CaGe2O5 [P-1] by r²SCAN -> E_hull 0.0 meV/atom, cohesive energy Ec 5.29 eV/atom, mass per unit volume 4.85 g cm⁻³; vs lab value: CaGe2O5 (phase not stated): density = 4.86 g/cm³
PHF2 [P2_12_12_1] by r²SCAN+rVV10 -> E_hull 186 meV/atom, cohesive energy Ec 3.49 eV/atom, mass per unit volume 2.35 g cm⁻³
Li2Ni2PdO6 (lithium nickel palladium oxide) [C2/m] by r²SCAN+U -> E_hull 39 meV/atom, mass per unit volume 5.20 g cm⁻³
C7H8N2O3S [P-1] by r²SCAN+rVV10 -> E_hull 206 meV/atom, cohesive energy Ec 4.81 eV/atom, mass per unit volume 1.69 g cm⁻³
Cs2LiScBr6 (cesium lithium scandium bromide) [R-3m] by r²SCAN+rVV10 -> E_hull 0.0 meV/atom, cohesive energy Ec 3.65 eV/atom, mass per unit volume 4.21 g cm⁻³
Ca5Cu2N4 (calcium copper nitride) [P4/ncc] by r²SCAN -> E_hull 0.0 meV/atom, cohesive energy Ec 4.19 eV/atom, mass per unit volume 3.26 g cm⁻³
K3PmBi2Se6 (potassium promethium bismuth selenide) [C2/m] by r²SCAN+rVV10 (remark: 4f levels left out) -> E_hull 0.0 meV/atom, mass per unit volume 5.32 g cm⁻³, heat of formation with spin-orbit effects included -1.255 eV/atom
SrTiN2 (strontium titanium nitride) [P4/nmm] by r²SCAN -> E_hull 0.0 meV/atom, cohesive energy Ec 5.62 eV/atom, mass per unit volume 4.68 g cm⁻³
Sr3NF3 [Pm-3m] by r²SCAN -> E_hull 86 meV/atom, cohesive energy Ec 4.75 eV/atom, mass per unit volume 4.07 g cm⁻³
RbLiMoCl6 (rubidium lithium molybdenum chloride) [C2] by r²SCAN+U+rVV10 -> E_hull 49 meV/atom, mass per unit volume 2.61 g cm⁻³
CaMg2SnCl8 (calcium magnesium tin chloride) [P2/m] by r²SCAN+rVV10 -> E_hull 55 meV/atom, cohesive energy Ec 3.72 eV/atom, mass per unit volume 2.73 g cm⁻³, heat of formation with spin-orbit effects included -2.063 eV/atom
CaNiO(AsO4) [P2_12_12_1] by r²SCAN+U -> E_hull 55 meV/atom, mass per unit volume 4.47 g cm⁻³
Na4IrSbO6 [C2] by r²SCAN -> E_hull 2 meV/atom, cohesive energy Ec 4.21 eV/atom, mass per unit volume 6.06 g cm⁻³, heat of formation with spin-orbit effects included -1.625 eV/atom
Ba2MgAsP [Cmc2_1] by r²SCAN+rVV10 -> E_hull 1 meV/atom, cohesive energy Ec 3.82 eV/atom, mass per unit volume 4.30 g cm⁻³
LuAg(SO4)2 [P2_1/m] by r²SCAN -> E_hull 0.0 meV/atom, cohesive energy Ec 4.90 eV/atom, mass per unit volume 5.00 g cm⁻³
TlInCr2O8 (thallium indium chromium oxide) [C2/m] by r²SCAN -> E_hull 0.0 meV/atom, cohesive energy Ec 4.60 eV/atom, mass per unit volume 4.63 g cm⁻³, heat of formation with spin-orbit effects included -1.733 eV/atom